DFT results

the manganese scandium oxide MnSc2O4 in Fd-3m, cubic was studied in r2SCAN+U, where its one-dimensional rms displacement of Mn atoms at 298 K equals 0.076 Å, its one-dimensional rms displacement of Sc atoms at 298 K equals 0.068 Å and its one-dimensional rms displacement of O atoms at 298 K equals 0.072 Å.
Within hybrid DFT (HSE06), C16H20Cl2CuN4O10 in P-1, triclinic is found to have a computed band-gap energy of 3.93 eV.
L12 scandium trialuminide was studied in r2SCAN, from the Fermi surface, where its ⟨ωp⟩ equals 5.94 eV.
Within HISS, C16H16N2S4 in P-1 is found to have a computed smallest direct gap of 3.354 eV.
Within DFT (r2SCAN), Ti4O in Pmmm is found to have a mean interband ε″ (800–2500 nm) of 34.
Within DFT (r2SCAN), BiPm15Se8O48 in P1, triclinic is found to have a density of 6.70 g/cm3 and a decomposition energy (negative if stable) of 52 meV per atom.
titanium orthosilicate in I-4, tetragonal was studied in rigid-ion Morse (force field), where its lowest optical phonon frequency at Γ (imaginary shown as negative) equals 81.38 cm⁻¹.
In4Al4NAs7 in R3m was studied in DFT (r2SCAN), where its lowest optical phonon frequency at Γ (imaginary shown as negative) equals 27.36 cm⁻¹.
intermetallic CrCoNi2 in I-4m2, tetragonal was studied in DFT (r2SCAN), where its ratio of absorption cross-section to particle volume for a small sphere suspended in water at wavelengths of 400 to 700 nm equals 9.1 μm²/μm³ and its ratio of absorption cross-section to particle volume for a small sphere suspended in water at wavelengths of 700 to 1350 nm equals 3.4 μm²/μm³.
Within DFT (r2SCAN), Mg2GeO4 in Pnma is found to have a specific heat at constant volume at 298 K of 0.680 J g⁻¹ K⁻¹.
Within r2SCAN+U, CaNi4O8 in R-3m is found to have a second-order elastic constant C11 of 280 GPa, a second-order elastic constant C12 of 80.2 GPa, a second-order elastic constant C13 of 44.5 GPa, a second-order elastic constant C33 of 136 GPa, a second-order elastic constant C44 of 32.0 GPa and a second-order elastic constant C14 of -6.9 GPa.
Within r2SCAN+rVV10, the zirconium bismuth antimonide Zr3Bi2Sb in Cmcm, orthorhombic is found to have a volume of 24.5 Å³ per atom.